[MACE-MPA-0+D3(BJ) (machine-learned potential)] β-cristobalite SiO2 (I-42d): unit cell volume = 178.1 Å³, number of atoms in the cell = 12
[TPSS] TaAg (Cmmm, #65): unit cell volume (Z = 2) = 69.60 Å³
[r²SCAN+rVV10] NaCl-type CaTe: unit cell volume (8 atoms) = 255.8 Å³, volume per atom = 31.97 Å³
[r²SCAN+U] Ni5O6 (C2/m): conventional cell volume (Z = 2) = 211.2 Å³, volume per atom = 9.600 Å³
[HSE06] Au5Sn4Bi (P3m1, #156): unit-cell volume (10 atoms) = 244.3 Å³
[r²SCAN] Ta2Ru (P-3m1, #164): unit cell volume (6 atoms) = 97.87 Å³
[PBEsol] Hf4Nb4Mo (I4/mmm, #139): unit cell volume (Z = 2) = 339.4 Å³
[PBE] tetragonal BaFe2As2 (I4/mmm, #139): unit cell volume = 201.8 Å³, number of atoms in the cell = 10, volume per atom = 20.18 Å³
[PET-OMAD-S (machine-learned potential)] Ge2Sc2S2Te3 (Cm): volume of the conventional unit cell (18 atoms) = 449.5 Å³, volume per atom = 24.97 Å³
[MACE-MPA-0 (machine-learned potential)] Cs4AgI3 (Cmmm): unit cell volume (16 atoms) = 942.2 Å³, volume per atom = 58.89 Å³
[PBEsol] MgZn3Mo4O16 (C2, #5): unit cell volume = 520.8 Å³, number of formula units Z = 2
[HSE06] wurtzite GaN (P6_3mc, #186): unit-cell volume = 45.48 Å³, number of formula units Z = 2
[PET-OMat-S (machine-learned potential)] MgRh2Zn2 (P4/mbm, #127): unit cell volume (10 atoms) = 150.6 Å³
[PET-OMAD-S (machine-learned potential)] AgTaSe2S (Cmc2_1, #36): unit-cell volume = 390.7 Å³, number of atoms in the cell = 20
[r²SCAN] Ba2Mg3In (R-3m, #166): conventional cell volume (hexagonal axes, 18 atoms) = 589.1 Å³
[SevenNet-l3i5 (machine-learned potential)] LaHfNbN3 (P2_1/m, #11): unit cell volume (12 atoms) = 161.9 Å³, volume per atom = 13.49 Å³